Computed values

r2SCAN + SOC gives electrons in BaAgRhF6 in P312 (remark: The electrons are so heavy that they may hop rather than move in bands, which the calculation assumes) a S (900 K, doping 1e+18 cm⁻³) of -836 μV/K, a S (900 K, doping 1e+19 cm⁻³) of -637 μV/K, a S (900 K, doping 1e+20 cm⁻³) of -439 μV/K and a S (900 K, doping 1e+21 cm⁻³) of -238 μV/K.

r2SCAN with HSE06 band edges gives Sm substituting for La in tetragonal lanthanum oxyfluoride in P4/nmm, no. 129 a zero-phonon line (ZPL) for hole capture at q = -1 of 5.53 eV, a relaxation energy for hole capture in charge state -1 of 0.88 eV, a mean phonon energy Eph for capture of a hole by the -1 charge state of 47 meV, a lower-bound estimate of the Huang–Rhys parameter S for hole trapping in charge state -1 of 18.8, a classical energy barrier for hole capture by multiphonon emission at charge -1 of 6.12 eV and an emission maximum assuming radiative hole capture by a center of charge -1 of 4.65 eV.

r²SCAN gives a neutral vacancy on the Sn sublattice in LaNi5Sn in P6_3/mmc, no. 194 (under tin-rich conditions) (remark: ends as Ni on Sn's site beside a vacancy of Ni) a ΔEf of 1.53 eV.

r²SCAN gives Ba7Mg2Au2 in Cmmm, no. 65 a spin contribution to the total magnetic moment with SOC of 0.16 μB per formula unit.